DFT results

compound, space group, case, functional, remark, result
monoclinic InSiS3, "C2/m, No. 12", "H_i, at the chemical potential limit most favorable to the defect", r2SCAN+rVV10 with HSE06 band edges, further charges may be stable, formation energy with Fermi level at valence band top (charge +1) 0.09 eV; formation energy with Fermi level at valence band top (charge -1) 2.97 eV
wurtz-stannite Ag2CdSiS4, -, "v_Si, at the chemical potential limit most favorable to the defect", r2SCAN with HSE06 band edges, further charges may be stable, formation energy with Fermi level at valence band top (charge -4) 8.14 eV
orthorhombic YCuS2, "Pnma, No. 62", "F_S, 4c position, (x, y, z) = (0.3, 0.25, 0.26), growth chemical potentials minimizing the defect's E_form", r2SCAN with HSE06 band edges, further charges may be stable, formation energy with Fermi level at valence band top (charge +1) 0.12 eV; formation energy with Fermi level at valence band top (charge -1) 4.82 eV
tetragonal Ba2ZnGe2O7, "P-42_1m, No. 113", "Li_Zn, at the chemical potential limit most favorable to the defect", r2SCAN with HSE06 band edges, -, formation energy with Fermi level at valence band top (charge +1) 1.68 eV; formation energy with Fermi level at valence band top (charge 0) 1.94 eV; formation energy with Fermi level at valence band top (charge -1) 3.08 eV
tetragonal Ag2MgSiS4, "I-4, No. 82", "v_S, at the chemical potential limit most favorable to the defect", r2SCAN with HSE06 band edges, -, formation energy with Fermi level at valence band top (charge +2) 0.63 eV; formation energy with Fermi level at valence band top (charge +1) 1.90 eV; formation energy with Fermi level at valence band top (charge 0) 2.20 eV; formation energy with Fermi level at valence band top (charge -1) 4.76 eV
orthorhombic WO2Cl2, "Pmc2_1, No. 26", "vanadium substituting for W, equilibrated with the crystal's decomposition phases", r2SCAN+rVV10 with HSE06 band edges, further charges may be stable, formation energy with Fermi level at valence band top (charge +1) 1.69 eV; formation energy with Fermi level at valence band top (charge 0) 3.27 eV; formation energy with Fermi level at valence band top (charge -1) 4.29 eV; formation energy with Fermi level at valence band top (charge -2) 7.63 eV
S2I2O11, P21/c, "Cl on O's site, site 4e at 0.08 0.67 0.68, in equilibrium with the phases into which the crystal would decompose", r2SCAN+rVV10 with HSE06 band edges, -, formation energy with Fermi level at valence band top (charge +1) -0.54 eV; formation energy with Fermi level at valence band top (charge 0) 2.44 eV; formation energy with Fermi level at valence band top (charge -1) 5.72 eV
hexagonal W2MoSe2S4, "P-6m2, No. 187", "F_S, 2h (1/3, 2/3, z) site with z = 0.41, growth conditions minimizing the defect formation energy", r2SCAN+rVV10 with HSE06 band edges, -, formation energy with Fermi level at valence band top (charge 0) 1.83 eV; formation energy with Fermi level at valence band top (charge -1) 3.25 eV